{"compound": "ZnPd2Ca2", "space_group": "Immm, orthorhombic", "method": "r²SCAN", "D_calc [g/cm³]": 5.61, "formation energy with respect to competing phases [meV atom⁻¹]": -26, "E_coh [eV/atom]": 3.47, "electronic DOS g(EF) [per eV per atom]": 0.40}
{"compound": "GaFeF6", "space_group": "R-3, rhombohedral", "method": "r2SCAN+U", "D_calc [g/cm³]": 4.12, "formation energy with respect to competing phases [meV atom⁻¹]": 7}
{"compound": "Cu4ZrCa2", "space_group": "R-3m, rhombohedral", "method": "r²SCAN", "D_calc [g/cm³]": 4.56, "E_coh [eV/atom]": 3.74, "electronic DOS g(EF) [per eV per atom]": 0.616}
{"compound": "tetrarooseveltite (BiAsO4)", "experiment": "density = 7.64 g/cm³ (tetrarooseveltite, scheelite type, from X-ray cell)", "method": "r²SCAN", "D_calc [g/cm³]": 7.60, "formation energy with respect to competing phases [meV atom⁻¹]": -136, "E_coh [eV/atom]": 4.18}
{"compound": "Ni3N", "space_group": "R-3c", "experiment": "Ni3N (P6322): density = 7.91 g/cm³ (X-ray)", "method": "r²SCAN", "D_calc [g/cm³]": 8.16, "E_coh [eV/atom]": 4.65, "electronic DOS g(EF) [per eV per atom]": 0.436}
{"compound": "HfCdN2", "space_group": "P3m1, trigonal", "method": "r²SCAN", "D_calc [g/cm³]": 9.71, "formation energy with respect to competing phases [meV atom⁻¹]": 129, "E_coh [eV/atom]": 5.22}
{"compound": "NbSeS", "space_group": "P63mc, hexagonal", "method": "r2SCAN+rVV10", "D_calc [g/cm³]": 5.40, "formation energy with respect to competing phases [meV atom⁻¹]": 10, "E_coh [eV/atom]": 5.30, "electronic DOS g(EF) [per eV per atom]": 0.43}
{"compound": "Fe3Mn3O8", "space_group": "R-3m, rhombohedral", "method": "r²SCAN", "D_calc [g/cm³]": 5.10, "formation energy with respect to competing phases [meV atom⁻¹]": 8, "E_coh [eV/atom]": 5.17, "electronic DOS g(EF) [per eV per atom]": 0.39}
{"compound": "Sr2AlNbO6", "space_group": "Fm-3m", "method": "r²SCAN", "D_calc [g/cm³]": 5.50, "formation energy with respect to competing phases [meV atom⁻¹]": -48, "E_coh [eV/atom]": 6.36}
{"compound": "trirutile-type TiLi2F6", "method": "r²SCAN", "D_calc [g/cm³]": 3.08, "formation energy with respect to competing phases [meV atom⁻¹]": -52, "E_coh [eV/atom]": 4.96}
{"compound": "ThTe2O6", "space_group": "P21/c, monoclinic", "experiment": "ThTe2O6 (cubic): density = 5.95 g/cm³ (X-ray density, powder X-ray diffraction)", "method": "r²SCAN", "D_calc [g/cm³]": 6.61, "formation energy with respect to competing phases [meV atom⁻¹]": -32, "E_coh [eV/atom]": 5.19}
{"compound": "GeB5O7F3", "space_group": "Cc, monoclinic", "method": "r²SCAN", "D_calc [g/cm³]": 2.91, "formation energy with respect to competing phases [meV atom⁻¹]": 7, "E_coh [eV/atom]": 6.10}
{"compound": "Mo2BaO4", "space_group": "P21/m, monoclinic", "method": "r2SCAN+U", "D_calc [g/cm³]": 5.99, "formation energy with respect to competing phases [meV atom⁻¹]": 42}
{"compound": "RbFe2Cl2F5", "space_group": "P4/mbm", "method": "r2SCAN+rVV10", "D_calc [g/cm³]": 3.37, "formation energy with respect to competing phases [meV atom⁻¹]": 18, "E_coh [eV/atom]": 4.15}
{"compound": "NbHfCN", "space_group": "P3m1, trigonal", "method": "PBEsol", "D_calc [g/cm³]": 10.99, "average nearest-neighbor distance [angstrom]": 2.221, "unit cell dimension a [angstrom]": 3.103, "c lattice constant [angstrom]": 5.389, "average of the 6 shortest interatomic distances from the Nb site [angstrom]": 2.219}
{"compound": "ZnCdHg2Se4", "space_group": "I-42m, tetragonal", "method": "r2SCAN+rVV10", "D_calc [g/cm³]": 6.87, "formation energy with respect to competing phases [meV atom⁻¹]": 20, "E_coh [eV/atom]": 2.41}